DFT results

α-iron(II) sulphate (space group Cmcm, #63) was studied in r2SCAN+U, where its Fe-site Vzz equals 17.6 ×10²¹ V/m², its Fe quadrupolar asymmetry parameter ηQ equals 0.54, its S-site Vzz equals -2.93 ×10²¹ V/m², its S quadrupolar asymmetry parameter ηQ equals 0.23, its absolute value of the nuclear quadrupole coupling constant of sulfur equals 4.91 MHz and its maximum sulfur nuclear quadrupole resonance (NQR) frequency equals 2.48 MHz.
PbZn4S4Te (space group R3m) (on the lattice of CdZn4S4Te) was studied in r2SCAN meta-GGA, where its lowest q = 0 optical phonon frequency ν_opt (minus sign if imaginary) equals -36.91 cm⁻¹.
ordered ZnS₀.₂Se₀.₈ (space group I4̄m2, #119) was studied in PET-MAD-S 1.6 (machine-learned potential), where its formation energy per atom equals -0.90 eV/atom.
AlScCa₂Se₅ (space group Cmc2₁, #36) was studied in r2SCAN meta-GGA, where its absolute value of the nuclear quadrupole coupling constant of aluminum equals 5.20 MHz and its maximum aluminum nuclear quadrupole resonance (NQR) frequency equals 1.46 MHz.
Within r2SCAN meta-GGA, GaZnCu₄TiSc (space group P4/mmm, #123) is found to have a Sc-site Vzz of 0.70 ×10²¹ V/m², a Sc quadrupolar asymmetry parameter ηQ of 0.00, an absolute value of the nuclear quadrupole coupling constant of scandium of 3.70 MHz, a maximum scandium nuclear quadrupole resonance (NQR) frequency of 0.793 MHz, a Ti-site Vzz of -0.69 ×10²¹ V/m² and a Ti quadrupolar asymmetry parameter ηQ of 0.00.
Ba2Mn2O5 (space group Pbam) was studied in r2SCAN+U, where its electron effective mass along the c axis equals 0.65 mₑ, its electron effective mass along the a axis equals 4.5 mₑ and its effective mass of electrons along the crystallographic b axis equals 5.0 mₑ.
Within r2SCAN meta-GGA, Al₃ZnSr₂ (space group Cm, #8) is found to have an ωp of 3.30 eV, an rms band velocity at the Fermi level of 5.40 ×10⁵ m/s, a resistivity–mean free path product (ρλ) of 25.3 ×10⁻¹⁶ Ω m², a smallest intraband plasma frequency of 2.90 eV, a Drude plasma energy (maximum over directions) of 3.97 eV and a best-axis ρλ of 18.5 ×10⁻¹⁶ Ω m².
interstitial H at the NiGe(101)/Ge(111) interface (1.79×10¹⁴ per cm²) was studied in HSE06 hybrid DFT (remark: an idealized interface; the same calculation in r2SCAN failed its lab check), where its E(impurity at interface) − E(impurity in bulk Ge) equals -1.70 eV, its interfacial segregation energy relative to bulk NiGe equals -0.69 eV and its solute partitioning energy from germanium into NiGe equals -1.01 eV.